At the DFT (r2SCAN) level, SnZn2Pd4Hf (P4/mmm, tetragonal) shows a width of the photon-energy range with hyperbolic dispersion of 0.00 eV and an average imaginary part of the interband relative permittivity (800–2500 nm) of 25.
At the DFT (r2SCAN) level, Zn6IrNi5 (Cmmm, orthorhombic) shows a width of the photon-energy range with hyperbolic dispersion of 0.00 eV and an average imaginary part of the interband relative permittivity (800–2500 nm) of 30.
At the r2SCAN+rVV10 level, Ca2Au2Bi (P4/mbm) shows a width of the photon-energy range with hyperbolic dispersion of 0.00 eV and an average imaginary part of the interband relative permittivity (800–2500 nm) of 17.
At the DFT (r2SCAN) level, InPt2La (P63/mmc, hexagonal) shows a width of the photon-energy range with hyperbolic dispersion of 0.00 eV and an average imaginary part of the interband relative permittivity (800–2500 nm) of 36.
According to DFT (r2SCAN), Pt2Zr2Hf3 (C2/m, monoclinic) has a width of the photon-energy range with hyperbolic dispersion of 0.00 eV and an average imaginary part of the interband relative permittivity (800–2500 nm) of 41.
At the DFT (r2SCAN) level, Zn6Au2Ag (C2/m, monoclinic) shows a width of the photon-energy range with hyperbolic dispersion of 0.00 eV and an average imaginary part of the interband relative permittivity (800–2500 nm) of 30.
At the DFT (r2SCAN) level, CoFe (Imma, orthorhombic) shows a width of the photon-energy range with hyperbolic dispersion of 0.00 eV and an average imaginary part of the interband relative permittivity (800–2500 nm) of 15.
According to DFT (r2SCAN), Pd4Ca3 (R-3, rhombohedral) has a width of the photon-energy range with hyperbolic dispersion of 0.00 eV and an average imaginary part of the interband relative permittivity (800–2500 nm) of 31.
According to DFT (r2SCAN), TiZr2N2 (C2/m, monoclinic) has a width of the photon-energy range with hyperbolic dispersion of 0.00 eV and an average imaginary part of the interband relative permittivity (800–2500 nm) of 34.
At the DFT (r2SCAN) level, AlZn2Hf2 (Cmmm, orthorhombic) shows a width of the photon-energy range with hyperbolic dispersion of 0.00 eV and an average imaginary part of the interband relative permittivity (800–2500 nm) of 38.
According to DFT (r2SCAN), TiNi4P2 (P42/mnm) has a width of the photon-energy range with hyperbolic dispersion of 0.00 eV and an average imaginary part of the interband relative permittivity (800–2500 nm) of 43.
According to DFT (r2SCAN), ZnCu5La2 (Cmcm, orthorhombic) has a width of the photon-energy range with hyperbolic dispersion of 0.00 eV and an average imaginary part of the interband relative permittivity (800–2500 nm) of 50.
At the DFT (r2SCAN) level, Ga2Al5 (R-3m) shows a width of the photon-energy range with hyperbolic dispersion of 0.00 eV and an average imaginary part of the interband relative permittivity (800–2500 nm) of 77.
At the DFT (r2SCAN) level, Ti4AgS8 (R-3m, rhombohedral) shows a width of the photon-energy range with hyperbolic dispersion of 0.26 eV and an average imaginary part of the interband relative permittivity (800–2500 nm) of 5.4.
According to DFT (r2SCAN), Zn3ZrMg2 (P4/mmm, tetragonal) has a width of the photon-energy range with hyperbolic dispersion of 0.00 eV and an average imaginary part of the interband relative permittivity (800–2500 nm) of 51.
According to DFT (r2SCAN), Ru2NpGd (P4/mmm, tetragonal) has a width of the photon-energy range with hyperbolic dispersion of 0.00 eV and an average imaginary part of the interband relative permittivity (800–2500 nm) of 43.
According to DFT (r2SCAN), La2PdPtAl2 (Pmc21) has a width of the photon-energy range with hyperbolic dispersion of 0.00 eV and an average imaginary part of the interband relative permittivity (800–2500 nm) of 43.
According to DFT (r2SCAN), GaPtV2 (P4/mmm, tetragonal) has a width of the photon-energy range with hyperbolic dispersion of 0.00 eV and an average imaginary part of the interband relative permittivity (800–2500 nm) of 27.
At the DFT (r2SCAN) level, Y3Ni4Ge4 (Immm) shows a width of the photon-energy range with hyperbolic dispersion of 0.00 eV and an average imaginary part of the interband relative permittivity (800–2500 nm) of 34.
At the DFT (r2SCAN) level, In8Pd2Ni3 (Cmmm, orthorhombic) shows a width of the photon-energy range with hyperbolic dispersion of 0.00 eV and an average imaginary part of the interband relative permittivity (800–2500 nm) of 27.
According to DFT (r2SCAN), Pd6Ge2Sb (P-62m, hexagonal) has a width of the photon-energy range with hyperbolic dispersion of 0.00 eV and an average imaginary part of the interband relative permittivity (800–2500 nm) of 37.
At the DFT (r2SCAN) level, SnZn2Pd4Ti (P4/mmm, tetragonal) shows a width of the photon-energy range with hyperbolic dispersion of 0.00 eV and an average imaginary part of the interband relative permittivity (800–2500 nm) of 25.
According to DFT (r2SCAN), Pd8Ge2Se (C2/m, monoclinic) has a width of the photon-energy range with hyperbolic dispersion of 0.00 eV and an average imaginary part of the interband relative permittivity (800–2500 nm) of 34.
At the DFT (r2SCAN) level, Ga4PdLa5 (P4/mmm, tetragonal) shows a width of the photon-energy range with hyperbolic dispersion of 0.00 eV and an average imaginary part of the interband relative permittivity (800–2500 nm) of 47.